Simulation summary

The K_Ba defect in Ba2SrWO6 [C2/m] was studied in r2SCAN with HSE06 band edges, where its emission FWHM at 300 K for electron capture in charge state 0 equals 0.74 eV.
TiAlN2(001) [rock salt (100)] with an YSe(100) overlayer was studied in r2SCAN+rVV10, where its interfacial work of separation equals 1.32 J/m^2, its shortest nearest-neighbor distance across the interface equals 2.60 Å and its work function of YSe minus that of TiAlN2 equals 0.96 eV.
Within r2SCAN with HSE06 band edges, the Th_Na defect in K3NaTh2O6 [C2/c] is found to have a zero-phonon line for hole capture in charge state +2 of 4.20 eV, a Franck-Condon shift dFC for capture of a hole by a center of charge +2 of 0.89 eV, a mean phonon energy of the q → q + 1 hole-capture transition with q = +2 of 57 meV, a lower bound on the HR factor for hole capture at charge +2 of 15.6, a classical barrier ΔEb for non-radiative hole capture in the +2 charge state of 3.05 eV and an Eem (radiative h⁺ capture, initial charge +2) of 3.30 eV.
CaCl2-type CaBr2 [Pnnm] was studied in r2SCAN+rVV10, where its C11 equals 34.4 GPa, its C12 equals 24.2 GPa, its C13 equals 15.3 GPa, its C22 equals 38.5 GPa, its C23 equals 18.7 GPa and its C33 equals 42.6 GPa.
Bi2Te2BrCl [P3m1] was studied in r2SCAN+rVV10, where its band center ε_5p − E_VBM of occupied Te states equals -1.79 eV, its 4p-projected electron count per Br site in the occupied bands equals 5.4, its band center ε_4p − E_VBM of occupied Br states equals -2.40 eV, its 3p-projected electron count per Cl site in the occupied bands equals 5.5 and its band center ε_3p − E_VBM of occupied Cl states equals -2.93 eV.
Within HSE, GaCrBr2F [P4/mmm] is found to have a size of the largest magnetic moment inside any chromium atomic sphere of 3.06 μ_B.
Within HSE, the (110) surface of Ti5Mo [P-1] (5.3 Å film) is found to have a calculated E_gap of 0.0 eV.
Within PET-OMat-S (machine-learned potential), TaWMoN3 [R3] is found to have a softest optical mode frequency at q = 0 (negative if unstable) of 179.0 cm^-1.
Within HSE, Zn2SiTe4 [I-4] is found to have a calculated E_gap of 1.6 eV.
Cs3NaU2Te6 [C2/m] was studied in r2SCAN+rVV10, where its E_f equals -1.2 eV/atom.
Tl2HgBe2Cl6 [P-1] was studied in r2SCAN+rVV10, where its electric field gradient Vzz at Tl equals -4.72 ×10²¹ V/m², its electric field gradient Vzz at Be equals -0.30 ×10²¹ V/m², its beryllium electric field gradient (EFG) asymmetry parameter equals 0.77, its unsigned quadrupole coupling constant (QCC) of Be equals 0.385 MHz and its position of the highest-frequency peak in the beryllium NQR spectrum equals 0.211 MHz.
Sr2MgBi2 [Cmc21] was studied in r2SCAN+rVV10 and r2SCAN, where its Frohlich coupling strength for holes equals 0.731, its binding energy of the hole polaron equals 13 meV and its average ħω_LO equals 18 meV.